First-principles data

r²SCAN predicts that Zr3O (space group P6322) has a resistivity × MFP, worst axis of 36.9 ×10⁻¹⁶ Ω m².

r²SCAN predicts that ZrNi15Zn4 (space group P4/mmm) has a resistivity × MFP, worst axis of 37.3 ×10⁻¹⁶ Ω m² and a transport spin polarisation of 23 %.

r²SCAN predicts that ZrPd6Au5 (space group Cmmm) has a resistivity × MFP, worst axis of 18.6 ×10⁻¹⁶ Ω m².

r²SCAN gives Y2ZrNi9 (space group R-3m) a resistivity × MFP, worst axis of 17.1 ×10⁻¹⁶ Ω m² and a transport spin polarisation of 15 %.

r²SCAN predicts that Ta2NbCr (space group P4/mmm) has a resistivity × MFP, worst axis of 12.7 ×10⁻¹⁶ Ω m².

r²SCAN predicts that TaNi9Al2 (space group P4/mmm) has a resistivity × MFP, worst axis of 39.9 ×10⁻¹⁶ Ω m² and a transport spin polarisation of 9 %.

r²SCAN predicts that Sr2ZrPt4Sn3 (space group P-4m2) has a resistivity × MFP, worst axis of 71.2 ×10⁻¹⁶ Ω m².

r²SCAN predicts that Ni2PdGa (space group P4/mmm) has a resistivity × MFP, worst axis of 12.8 ×10⁻¹⁶ Ω m² and a transport spin polarisation of 1 %.

r²SCAN predicts that Zr2AuGa2 (space group C2/m) has a resistivity × MFP, worst axis of 30.1 ×10⁻¹⁶ Ω m².

r2SCAN+rVV10 predicts that Mn2Te3Se (space group Pm) has a resistivity × MFP, worst axis of 26.2 ×10⁻¹⁶ Ω m² and a transport spin polarisation of 63 %.

r²SCAN predicts that Fe3CoPd4 (space group C2/m) has a resistivity × MFP, worst axis of 13.5 ×10⁻¹⁶ Ω m² and a transport spin polarisation of 62 %.

r²SCAN gives Ca8Rh3Pd2 (space group Cmmm) a resistivity × MFP, worst axis of 30.0 ×10⁻¹⁶ Ω m².

r2SCAN+rVV10 predicts that Sr2IrAl (space group R3m) has a resistivity × MFP, worst axis of 26.8 ×10⁻¹⁶ Ω m².

r²SCAN predicts that ScZr3C4 (space group P2/c) has a resistivity × MFP, worst axis of 14.3 ×10⁻¹⁶ Ω m².

r²SCAN gives BaAu2Zn (space group R-3m) a resistivity × MFP, worst axis of 30.3 ×10⁻¹⁶ Ω m².

r²SCAN gives NiPdZnAl (space group P4mm) a resistivity × MFP, worst axis of 8.55 ×10⁻¹⁶ Ω m².

r²SCAN gives FeNi2 (space group C2/m) a resistivity × MFP, worst axis of 10.4 ×10⁻¹⁶ Ω m² and a transport spin polarisation of 75 %.

r²SCAN gives FeCo6Ge (space group P-6m2) a resistivity × MFP, worst axis of 12.3 ×10⁻¹⁶ Ω m² and a transport spin polarisation of 73 %.

r²SCAN predicts that TiNi12Al3 (space group P4/mmm) has a resistivity × MFP, worst axis of 27.9 ×10⁻¹⁶ Ω m² and a transport spin polarisation of 8 %.

r²SCAN predicts that Pd5AgSb (space group P4/mmm) has a resistivity × MFP, worst axis of 13.2 ×10⁻¹⁶ Ω m².

r2SCAN+rVV10 predicts that Sr3Sn2Bi4 (space group C2/c) has a resistivity × MFP, worst axis of 560 ×10⁻¹⁶ Ω m².

r²SCAN predicts that Ba6IrPt2 (space group R-3) has a resistivity × MFP, worst axis of 50.3 ×10⁻¹⁶ Ω m².

r²SCAN gives La2Au2Zn (space group P4/mbm) a resistivity × MFP, worst axis of 16.1 ×10⁻¹⁶ Ω m².

r²SCAN predicts that Sr2YZrO6 (space group P21/c) has a resistivity × MFP, worst axis of 63.2 ×10⁻¹⁶ Ω m² and a transport spin polarisation of -100 %.

r²SCAN predicts that Nb3NiAl3Ge2 (space group P-62m) has a resistivity × MFP, worst axis of 45.6 ×10⁻¹⁶ Ω m².

r²SCAN predicts that ScFeGa2 (space group Pnma) has a resistivity × MFP, worst axis of 31.9 ×10⁻¹⁶ Ω m² and a transport spin polarisation of 14 %.

r²SCAN gives CaRuSn2 (space group Cmcm) a resistivity × MFP, worst axis of 31.6 ×10⁻¹⁶ Ω m².

r²SCAN gives Mn3C2 (space group Pnma) a resistivity × MFP, worst axis of 62.2 ×10⁻¹⁶ Ω m².

r²SCAN predicts that Zr4Mo2C3P3 (space group C2/c) has a resistivity × MFP, worst axis of 33.2 ×10⁻¹⁶ Ω m².

r²SCAN predicts that Ni6RhGe (space group C2/m) has a resistivity × MFP, worst axis of 11.4 ×10⁻¹⁶ Ω m² and a transport spin polarisation of 64 %.

r²SCAN predicts that Y2CSb (space group P63/mmc) has a resistivity × MFP, worst axis of 412 ×10⁻¹⁶ Ω m².

r²SCAN predicts that FeCo2 (space group I4/mmm) has a resistivity × MFP, worst axis of 10.8 ×10⁻¹⁶ Ω m² and a transport spin polarisation of 48 %.